formula & space group & case & theory & mean density of states in a window of roughly ±0.2 eV centred on E$_{F}$ [states/eV per atom] \\
\hline
orthorhombic intermetallic Zr$_{2}$Al$_{3}$ & Fdd2, No. 43 & - & DFT-r2SCAN & 0.519 \\
monoclinic intermetallic NiAuSn$_{4}$(010) surface & P2$_{1}$/c, No. 14 & 12.7 Å film & DFT (LDA) & 0.496 \\
trigonal NbMo$_{2}$Se$_{2}$Te$_{4}$ & P3m1, No. 156 & at 4.5 GPa & r2SCAN+SOC & 0.419 \\
cubic intermetallic W$_{3}$Pb & Pm-3n, No. 223 & - & AM05 & 0.593 \\